Calculated properties

According to r2SCAN+rVV10, MnF2 (110) covered by tetragonal BaTiO3 (110), coincidence cell 2 has a separation work of 1.42 J m-2, a shortest film–substrate distance of 1.98 Å and an interfacial dipole of -0.705 eV.

According to r2SCAN+rVV10, Fm-3m YB12(110) on P-4m2 CdZnTe2(100) [zincblende (110)] (remark: this method failed a lab check: work of separation) has a separation work of 1.13 J m-2.

At the r2SCAN+rVV10 level, Fm-3m NaCl(100) on Pbca PdSe2(001) shows a separation work of 0.224 J m-2, a shortest film–substrate distance of 3.17 Å and an interfacial dipole of -0.113 eV.

At the r2SCAN+rVV10 level, Os (0001) covered by TaTe2 (20-1) shows a separation work of 1.63 J m-2, a shortest film–substrate distance of 2.64 Å and a ΔΦ (TaTe2 relative to Os) of -0.51 eV.

At the r2SCAN+rVV10 level, Pnma NiGe(011) on I4/mmm Li2CN2(101) (remark: this method failed a lab check: work of separation) shows a separation work of 0.52 J m-2.

According to r2SCAN+rVV10, K2PtS2 (011) covered by YbSi2 (10-11) (remark: this method failed a lab check: work of separation) has a separation work of 0.40 J m-2.

At the r2SCAN+rVV10 level, monoclinic Ga2O3 (100) covered by MgBe2N2 (10-11) shows a separation work of 1.75 J m-2, a shortest film–substrate distance of 1.68 Å and an interfacial dipole of -0.69 eV.

At the r2SCAN+rVV10 level, Im-3m Ta(100) on Pnma BeAl2O4(100) (remark: this method failed a lab check: work of separation) shows a separation work of 2.30 J m-2.

According to r2SCAN+rVV10, VC (001) (rock salt type) with a RuAl (110) overlayer has an ideal work of separation (W_sep) of 3.27 J m-2, a work of adhesion (capped at twice the metal surface energy) of 3.27 J m-2, a contact angle θ of 77.8 ° and a metal–substrate distance of 1.91 Å.

At the r2SCAN+rVV10 level, PbTe (110) covered by MoO3 (100) shows a separation work of 0.308 J m-2, a shortest film–substrate distance of 2.65 Å and an interfacial dipole of 1.57 eV.

According to r2SCAN+rVV10, KNbO3 (010) covered by Ti2InN (0001) (remark: this method failed a lab check: work of separation) has a separation work of 2.58 J m-2.

According to r2SCAN+rVV10, HfN (100) covered by PtCoO2 (0001) has a separation work of 5.23 J m-2, a shortest film–substrate distance of 2.47 Å and a ΔΦ (PtCoO2 relative to HfN) of 3.09 eV.

According to r2SCAN+rVV10, CuScO2 (11-20) covered by ThTe (110) (remark: this method failed a lab check: work of separation) has a separation work of 1.57 J m-2.

According to r2SCAN+rVV10, NaTaO3 (001) (orthorhombic perovskite type) with a Ni (001) overlayer (remark: this method failed a lab check: a work of adhesion's change between two substrates) has an ideal work of separation (W_sep) of 1.40 J m-2, a work of adhesion (capped at twice the metal surface energy) of 1.40 J m-2 and a contact angle θ of 121 °.

According to r2SCAN+rVV10, Pt(111) on LaAlO3(10−10) (rhombohedral perovskite structure) (remark: this method failed a lab check: a work of adhesion's change between two substrates) has an ideal work of separation (W_sep) of 1.13 J m-2, a work of adhesion (capped at twice the metal surface energy) of 1.13 J m-2 and a contact angle θ of 117 °.

At the r2SCAN+rVV10 level, SnO (001) covered by TiCoSb (100) shows a separation work of 1.13 J m-2, a shortest film–substrate distance of 2.47 Å and an interfacial dipole of -0.02 eV.